First-principles data

Task: estimate the hybrid DFT (HSE06) result for orthorhombic InOAt (space group Pmmn).
Answer: theoretical energy gap 1.00 eV

Experimentally, BeO (P63mc) has a band gap of 10.5 eV.
Q: What does hybrid DFT (HSE06) give for hexagonal BeO (beryllium oxide) (space group P63/m)?
A: The theoretical energy gap is 8.30 eV.